Q: What does r2SCAN give for Tb<sub>2</sub>ThAl<sub>6</sub> (I4<sub>1</sub>/amd) (remark: 4f moments left out)?
A: The magnetic moment is 0.00 μB/formula unit.

Task: estimate the r2SCAN+rVV10 result for C<sub>20</sub>H<sub>12</sub>CuN<sub>2</sub>O<sub>4</sub> (P2<sub>1</sub>/c).
Answer: magnetic moment 0.00 μB/formula unit

Task: estimate the HSE06 result for Co<sub>2</sub>MnFe (P4/mmm).
Answer: magnetic moment 9.97 μB/formula unit

Q: What does r2SCAN give for MnFe<sub>3</sub>Co<sub>4</sub> (Im-3m)?
A: The magnetic moment is 18.9 μB/formula unit.